PBEsol gives BaZnSb2 (P4/nmm) a unit cell volume (8 atoms) of 231.2 Å³ and a volume per atom of 28.90 Å³.